Crystal & Symmetry & Method & Reflectivity at 450 nm [%] & Reflectivity at 550 nm [%] & Reflectivity at 633 nm [%] & Reflectivity at 650 nm [%] \\
\hline
orthorhombic Y-Au-Sn compound Y$_4$Au$_3$Sn & Pmm2 & r²SCAN & 42 & 48 & 52 & 53 \\
orthorhombic holmium tritelluride & Cmcm & r2SCAN+rVV10 & 27 & 48 & 65 & 65 \\
Sr2AgAu3Zn4 & P-4m2 & r²SCAN & 69 & 72 & 71 & 72 \\
rhombohedral Ta-V-Ru compound TaV$_3$Ru$_4$ & R$\bar{3}$m & r²SCAN & 61 & 58 & 58 & 58 \\
tetragonal lanthanum zinc germanide LaZn$_2$Ge$_2$ & I4/mmm & r²SCAN & 58 & 61 & 64 & 65 \\
tetragonal lanthanum scandium arsenide LaScAs & P4/nmm & r2SCAN+rVV10 & 32 & 38 & 40 & 40 \\
tetragonal Pd-Cu-Ag compound Pd$_4$CuAg$_4$ & I4/mmm & r²SCAN & 51 & 57 & 60 & 61 \\
tetragonal Mg-Ti-Pt compound MgTi$_2$Pt$_3$ & P4/mmm & r²SCAN & 49 & 56 & 62 & 62 \\
monoclinic Ag-Au-In compound Ag$_3$Au$_8$In & P2/m & r²SCAN & 48 & 74 & 86 & 87 \\
hexagonal Y-Rh-Al compound YRh$_2$Al$_3$ & P6/mmm & r²SCAN & 38 & 42 & 51 & 54 \\
tetragonal Ti-Ag-In compound TiAgIn$_2$ & P4/mmm & r²SCAN & 52 & 51 & 50 & 50 \\
orthorhombic Ca-Ir-Pd-Al compound Ca$_2$IrPdAl$_4$ & Amm2 & r²SCAN & 41 & 48 & 61 & 63 \\
V6WAl & Pm-3 & r²SCAN & 57 & 60 & 64 & 65 \\
rhombohedral Mg-In-Bi compound Mg$_8$InBi$_6$ & R$\bar{3}$ & r2SCAN+rVV10 & 57 & 52 & 45 & 45 \\
orthorhombic Ag-Ga compound Ag$_3$Ga & Pmmn & r²SCAN & 63 & 64 & 78 & 80 \\
trigonal lanthanum yttrium nickel phosphide LaYNi$_2$P$_2$ & P$\bar{3}$m1 & r²SCAN & 37 & 38 & 40 & 40 \\